With r2SCAN+rVV10, we obtain for distorted 1T-niobium ditelluride a rigidity modulus of 26 GPa and an elastic modulus of 65 GPa.